DFT results

Compound & Space group & Case & Method & Result \\
\hline
Co2Pt5Ni3 & C2/m & +1.6% biaxial strain in the (001) plane & PBEsol+DMFT & Sommerfeld coefficient γ 121.2 mJ/(mol K²) \\
C$_3$Cr$_2$NTi$_2$ & R$\bar{3}$m & (11$\bar{2}$0)-oriented surface, 4.4 Å thick & PBEsol+DMFT & Sommerfeld coefficient γ 18.848 mJ/(mol K²) \\
Cl$_2$IRu & Cmcm & - & r2SCAN+rVV10 & E above hull 19 meV/atom; E$_{coh}$ 3.27 eV per atom; total DOS at the Fermi energy 0.69 per eV per atom; bare Sommerfeld coefficient 6.48 mJ/(mol K²); calculated density 4.75 g/cm³; DFT+SOC formation energy -0.579 eV per atom \\
Ti2MoPt & Fm-3m & - & r2SCAN & E above hull 0.0 meV/atom; E$_{coh}$ 5.87 eV per atom; total DOS at the Fermi energy 0.35 per eV per atom; bare Sommerfeld coefficient 3.32 mJ/(mol K²); calculated density 10.48 g/cm³; DFT+SOC formation energy -0.704 eV per atom \\
Co$_2$CrMn & P4/mmm & - & r2SCAN & E above hull 169 meV/atom; E$_{coh}$ 3.99 eV per atom; total DOS at the Fermi energy 0.90 per eV per atom; bare Sommerfeld coefficient 8.44 mJ/(mol K²); calculated density 8.16 g/cm³ \\
CaCu$_9$Zn$_2$ & I4$_1$/amd & - & r2SCAN & E above hull 25 meV/atom; E$_{coh}$ 3.42 eV per atom; total DOS at the Fermi energy 0.31 per eV per atom; bare Sommerfeld coefficient 8.6 mJ/(mol K²); calculated density 7.56 g/cm³ \\
Y4Pd3Zn & Pmm2 & - & r2SCAN & E above hull 2 meV/atom; E$_{coh}$ 4.57 eV per atom; total DOS at the Fermi energy 0.59 per eV per atom; bare Sommerfeld coefficient 11.20 mJ/(mol K²); calculated density 6.79 g/cm³ \\
Co$_2$Sn$_5$ & C2/c & - & r2SCAN & E above hull 179 meV/atom; E$_{coh}$ 3.50 eV per atom; total DOS at the Fermi energy 0.51 per eV per atom; bare Sommerfeld coefficient 8.33 mJ/(mol K²); calculated density 8.46 g/cm³; DFT+SOC formation energy 0.181 eV per atom \\
Y5Zr4Co4 & I4/m & - & r2SCAN & E above hull 154 meV/atom; E$_{coh}$ 4.83 eV per atom; total DOS at the Fermi energy 0.64 per eV per atom; bare Sommerfeld coefficient 19.5 mJ/(mol K²); calculated density 5.96 g/cm³ \\
B$_4$Ca$_3$H$_{12}$O$_3$ & Cmc2$_1$ & - & r2SCAN & constant-volume heat capacity at 50 K 35 J/(mol K); constant-volume heat capacity at 100 K 108 J/(mol K); constant-volume heat capacity at 200 K 209 J/(mol K); constant-volume heat capacity at 298 K 264 J/(mol K); constant-volume heat capacity at 600 K 374 J/(mol K); constant-volume heat capacity at 1000 K 451 J/(mol K) \\
AuPtY$_2$ & Fm$\bar{3}$m & - & r2SCAN & min. optical phonon freq. at Γ (imag. as negative) 41.83 1/cm; average linear thermal expansion coefficient at 300 K 13.87 10⁻⁶/K; average Grüneisen parameter at 300 K 2.395; C$_p$ at 300 K 102.36 J/(mol K); third-law entropy at 298.15 K 200.20 J/(mol K) \\
Sc4SnCBi & Cmcm & - & r2SCAN & E above hull 35 meV/atom; E$_{coh}$ 5.03 eV per atom; total DOS at the Fermi energy 0.71 per eV per atom; bare Sommerfeld coefficient 11.69 mJ/(mol K²); calculated density 5.73 g/cm³; DFT+SOC formation energy -0.837 eV per atom \\